Computed values

[DFT (PBE)] Ge2ZrHfO6 (P4/mmm): cell volume = 139.2 Å³, number of formula units Z = 1, volume per atom = 13.92 Å³
[r2SCAN meta-GGA] CaTaO3(OH) (Pc): cell volume V (Z = 2) = 159.3 Å³
[r2SCAN meta-GGA] ZrMoN2 (P31m): conventional cell volume = 140.4 Å³, number of formula units Z = 3, volume per atom = 11.70 Å³
[r2SCAN+D3(BJ)-ATM] Ag2O (P42/mnm): volume of the conventional unit cell = 93.39 Å³, number of atoms in the cell = 6, volume per atom = 15.57 Å³
[DFT-LDA] Pb3HgSSe3 (Cm): unit cell volume (16 atoms) = 419.8 Å³
[r2SCAN+rVV10] FrRbTl2Cl8 (I-4): volume of the unit cell = 821.0 Å³, number of formula units Z = 2, volume per atom = 34.21 Å³
[r2SCAN+SOC] Sr2Pt2Si3Ge3 (C2): cell volume V = 390.9 Å³, number of atoms in the cell = 20
[r2SCAN meta-GGA] Cu20Ge19O30 (P2/m): conventional cell volume (Z = 1) = 747.3 Å³, volume per atom = 10.83 Å³
[PET-MAD-S 1.6 (machine-learned potential)] SiGe3 (P-4m2): unit cell volume = 88.49 Å³, number of formula units Z = 1, volume per atom = 22.12 Å³
[WC] Sc2Pd2AgAu (Amm2): unit cell volume = 207.0 Å³, number of atoms in the cell = 12
[rigid-ion Morse (force field)] MgSiO3 (R32): unit-cell volume (hexagonal axes, Z = 6) = 273.1 Å³
[r2SCAN+rVV10] Sn5SbTe4 (I4/mmm): cell volume V (20 atoms) = 618.0 Å³, volume per atom = 30.90 Å³
[HSE06 hybrid DFT] Y2GeP (C2/m): volume of the conventional unit cell = 391.5 Å³, number of formula units Z = 4
[HSE06 hybrid DFT] ZnGeN2 (I-42d): unit cell volume = 181.4 Å³, number of atoms in the cell = 16
[vdW-DF2] LaW2Si2C (P4/mmm): conventional cell volume = 105.0 Å³, number of formula units Z = 1
[r2SCAN+D3(BJ)] LuAuOS (Cmme): cell volume (16 atoms) = 268.3 Å³